YZrFe₁₀ [Pmmm, no. 47]; DFT (r2SCAN); yttrium 4d density of states at the Fermi energy per eV per yttrium atom: 0.38; zirconium 4d density of states at the Fermi energy per eV per zirconium atom: 0.41; iron 3d density of states at the Fermi energy per eV per iron atom: 0.47
ScW₅Mo₆ [Immm, no. 71]; DFT (r2SCAN); scandium 3d density of states at the Fermi energy per eV per scandium atom: 0.37; tungsten 5d density of states at the Fermi energy per eV per tungsten atom: 0.30; molybdenum 4d density of states at the Fermi energy per eV per molybdenum atom: 0.57
La₂RuPd [P4/mmm, no. 123]; DFT (r2SCAN); lanthanum 5d density of states at the Fermi energy per eV per lanthanum atom: 0.21; lanthanum 4f density of states at the Fermi energy per eV per lanthanum atom: 0.028; ruthenium 4d density of states at the Fermi energy per eV per ruthenium atom: 0.20; palladium 4d density of states at the Fermi energy per eV per palladium atom: 0.049
Zr6C3O2N [C2/m]; DFT (r2SCAN); zirconium 4d density of states at the Fermi energy per eV per zirconium atom: 0.43; carbon 2p density of states at the Fermi energy per eV per carbon atom: 0.066; oxygen 2p density of states at the Fermi energy per eV per oxygen atom: 0.083; nitrogen 2p density of states at the Fermi energy per eV per nitrogen atom: 0.093
YbAl₂Ge₂ [P3̄m1, no. 164]; DFT (r2SCAN); ytterbium 5d density of states at the Fermi energy per eV per ytterbium atom: 0.16; ytterbium 4f density of states at the Fermi energy per eV per ytterbium atom: 1.14; aluminum 3p density of states at the Fermi energy per eV per aluminum atom: 0.055; germanium 4s density of states at the Fermi energy per eV per germanium atom: 0.013; germanium 4p density of states at the Fermi energy per eV per germanium atom: 0.12
CuAgGa₄ [P4/mmm, no. 123]; DFT (r2SCAN); copper 3d density of states at the Fermi energy per eV per copper atom: 0.080; silver 4d density of states at the Fermi energy per eV per silver atom: 0.057; gallium 4s density of states at the Fermi energy per eV per gallium atom: 0.084; gallium 4p density of states at the Fermi energy per eV per gallium atom: 0.26
Ba₂Ir₃ZnSn₄ [P4̄m2, no. 115]; DFT (r2SCAN); barium 5d density of states at the Fermi energy per eV per barium atom: 0.65; iridium 5d density of states at the Fermi energy per eV per iridium atom: 0.82; zinc 3d density of states at the Fermi energy per eV per zinc atom: 0.014; tin 5s density of states at the Fermi energy per eV per tin atom: 0.055; tin 5p density of states at the Fermi energy per eV per tin atom: 0.58
Rb₃InPu₃S₈ [R3̄m, no. 166]; r2SCAN+rVV10; indium 5s density of states at the Fermi energy per eV per indium atom: 0.009; indium 5p density of states at the Fermi energy per eV per indium atom: 0.001; plutonium 6d density of states at the Fermi energy per eV per plutonium atom: 0.039; plutonium 5f density of states at the Fermi energy per eV per plutonium atom: 2.63; sulfur 3p density of states at the Fermi energy per eV per sulfur atom: 0.028